Calculated properties

Task: estimate the r2SCAN+D3(BJ) result for zinc-blende mercury monoxide.
Answer: cell volume V (8 atoms) 142.5 Å³ and volume per atom 17.81 Å³